First-principles data

1. Si2GeC (P-4m2): GFN1-xTB (tight binding) (remark: doubtful: the cell and its end members may not have kept one structure) mixing enthalpy with respect to F-43m SiC and F-43m SiGe 196.3 meV per atom